{"compound": "Y4PdAg2Al", "space_group": "R-3m", "method": "r2SCAN", "reflectivity at 450 nm [%]": 43, "reflectivity at 550 nm [%]": 42, "reflectivity at 633 nm [%]": 48, "reflectivity at 650 nm [%]": 49}
{"compound": "dihafnium sulfide", "space_group": "P-3m1", "method": "PBEsol + SOC", "electron-phonon interaction constant λel-ph": 0.19, "Σλ_ν/λ for the three lowest phonon branches (ν = 1–3) [%]": 37, "superconducting transition temperature [K]": 0.00, "Tc^aniso [K]": 0.00, "Sommerfeld constant γ including the electron-phonon factor (1 + λ) [mJ/(K² mol of formula units)]": 2.0, "spin-summed Fermi-level DOS [per eV per atom]": 0.24}
{"compound": "LiZnPSe4", "space_group": "I-4", "system": "T/K = 300", "method": "r2SCAN+rVV10", "median free path ℓ of the phonons that carry heat [nm]": 34, "median speed of heat-carrying phonons [km/s]": 1.7, "median phonon scattering time for heat-carrying modes [ps]": 18}
{"compound": "(0 1 1) Al2VO5 surface", "space_group": "Cmcm", "method": "r2SCAN", "surface energy γ [J/m2]": 0.96}
{"compound": "RaCu2O2", "space_group": "I41/amd", "method": "r2SCAN", "VB1–VB2 splitting [eV]": 0.11}
{"compound": "SrSn2F6", "space_group": "C2/c", "method": "r2SCAN", "⟨q_Bader⟩(Sr) [e]": 1.76, "⟨q_Bader⟩(Sn) [e]": 1.56, "⟨q_Bader⟩(F) [e]": -0.81}
{"compound": "aluminum phosphide", "space_group": "P42/mnm", "method": "PET-OMat-S (machine-learned potential)", "atomic volume [Å³ per atom]": 21.9}
{"compound": "NiPtF6", "space_group": "Fm-3m", "method": "r2SCAN+U", "E_f [eV/atom]": -1.77}
{"compound": "Cu5Mn2O2(PO4)4", "space_group": "C2", "method": "r2SCAN+U", "VB1–VB2 splitting in the spin channel of the VBM [eV]": 0.00}
{"compound": "Mg2NiIrO6", "space_group": "P21/c", "method": "r2SCAN+DMFT at 600 K", "remark": "with mostly assumed scattering", "κel (DMFT, PM phase, T = 600 K) [W/mK]": 6.6}
{"compound": "MgCrRh4In2", "space_group": "P4/mmm", "method": "r2SCAN", "maximum local spin magnetic moment μ_spin within a sphere [μ_B]": 3.04}
{"compound": "LuMo5", "space_group": "P4/mmm", "method": "TM", "N(E) within ~0.2 eV of EF [states/eV per atom]": 0.760}